crystal  space group  system  method  result
NiTa2H3  Cc  compare: mixture  DFT-PBEsol  volume in PBEsol 8.68 Å³ per atom; formation energy in PBEsol -0.258 eV per atom
Pd3Rh3Zr2  Pmmm  compare: mixture  DFT-PBEsol  volume in PBEsol 15.24 Å³ per atom; formation energy in PBEsol -0.746 eV per atom; largest moment on an atom in PBEsol 0.00 μB